Calculations on K3Sr2IrO6 in C2/m with hybrid DFT (HSE06) yield a theoretical E_gap of 1.71 eV. With DFT (r2SCAN), we obtain for GdCdGa in #189 a number of 5d electrons per gadolinium atom in filled states of 2.3, a gadolinium 5d band centre (filled states only, Fermi level at zero) of -2.19 eV, a number of 4f electrons per gadolinium atom in filled states of 7.0, a gadolinium 4f band centre (filled states only, Fermi level at zero) of -5.69 eV, a number of 4d electrons per cadmium atom in filled states of 9.9 and a cadmium 4d band centre (filled states only, Fermi level at zero) of -9.34 eV. With DFT (r2SCAN), we obtain for Hf3Cu2Ga4 in #12 a free-carrier plasma energy without interband screening of 3.79 eV, a lowest of the three principal unscreened plasma energies of 3.12 eV, a lowest plasmon energy ħω_pl of 16.43 eV, a solar energy absorption of an opaque layer of 48 %, a light transmittance τv of a 10 nm layer of 28 % and a spectral width of the indefinite-permittivity range of 0.00 eV. Calculations on LiYbAg2Sb2 in #164 ((0001)-plane biaxial strain: -3%) with DFT (r2SCAN) (remark: doubtful) yield an energy difference ΔE with respect to the unstrained lattice of 14.90 meV/atom.